DFT results

Calculations on cubic Laves phase Ir2Ca with r²SCAN yield a formation energy per atom of -0.5 eV atom⁻¹.

Calculations on Pb2TiCaO6 [F-43m, no. 216] with LDA (remark: doubtful: it includes the strain energy of another functional's geometry) yield a formation energy per atom of -2.2 eV atom⁻¹.

With SCAN, we obtain for ThOS [P4/nmm, no. 129] a formation energy per atom of -3.3 eV atom⁻¹.

Calculations on Sc3Te4 [C2/m, no. 12] with rMS-RPBEl (remark: doubtful: it includes the strain energy of another functional's geometry) yield a formation energy per atom of -1.3 eV atom⁻¹.

Calculations on TiZrCa2O6 [C2/m, no. 12] with AM05 (remark: doubtful: it includes the strain energy of another functional's geometry) yield a formation energy per atom of -3.3 eV atom⁻¹.

Calculations on TiK2RbCl6 [P1, no. 1] with r2SCAN+U+rVV10 yield a formation energy per atom of -2.1 eV atom⁻¹.

Calculations on ordered Si0.75Sn0.25 [Pm-3m, no. 221] with SevenNet-0 (machine-learned potential) yield a formation energy per atom of 0.5 eV atom⁻¹.

Calculations on Ca10(PO4)6Te [P-3] with r²SCAN yield a formation energy per atom of -3.1 eV atom⁻¹.

With r²SCAN, we obtain for Sn4Rh [I41/acd, no. 142] a formation energy per atom of -0.2 eV atom⁻¹.

With r²SCAN, we obtain for CsNa2Gd2BO11P2 [Cmcm, no. 63] a formation energy per atom of -2.9 eV atom⁻¹.

Calculations on CoHfGe2 [P4/nmm, no. 129] with vdW-DF2 yield a formation energy per atom of -0.3 eV atom⁻¹.

With GGA-PBEsol, we obtain for InCu4Y [F-43m, no. 216] a formation energy per atom of -0.3 eV atom⁻¹.

Calculations on Rh3BiO6 [Cmmm, no. 65] with r²SCAN yield a formation energy per atom of -1.0 eV atom⁻¹.

Calculations on Pd3V2 [Cmcm, no. 63] with rev-vdW-DF2 (remark: doubtful: it includes the strain energy of another functional's geometry) yield a formation energy per atom of -0.2 eV atom⁻¹.

With r2SCAN+rVV10, we obtain for ordered AlTe0.5S2.5 [P1, no. 1] a formation energy per atom of -0.7 eV atom⁻¹.

Calculations on NiPb2N2 [Fmmm, no. 69] with r2SCAN+rVV10 yield a formation energy per atom of 0.5 eV atom⁻¹.

With r2SCAN+rVV10, we obtain for Pb5S2I6 [C2/m, no. 12] a formation energy per atom of -0.7 eV atom⁻¹.

Calculations on RuTaGe [P-6m2, no. 187] with r²SCAN yield a formation energy per atom of -0.4 eV atom⁻¹.

Calculations on BiAgCs2Cl6 double perovskite [Fm-3m, no. 225] with B3LYP yield a formation energy per atom of -1.5 eV atom⁻¹.

Calculations on Ba3ZnGe3 [C2/m] with r²SCAN yield a formation energy per atom of -0.6 eV atom⁻¹.

Experiment gives MnB2 (hexagonal, P6/mmm) a formation enthalpy of -94.1 kJ/mol (298.15 K). Calculations on MnB2 [R-3m, no. 166] with r²SCAN yield a formation energy per atom of -0.3 eV atom⁻¹.

With r2SCAN+rVV10, we obtain for Tl2Pt3Sb [P6/mmm, no. 191] a formation energy per atom of -0.1 eV atom⁻¹.

Calculations on In2Mg3 [R-3m, no. 166] with r²SCAN yield a formation energy per atom of -0.1 eV atom⁻¹.

With AM05, we obtain for Zr6Al2P [P-62m] a formation energy per atom of -0.6 eV atom⁻¹.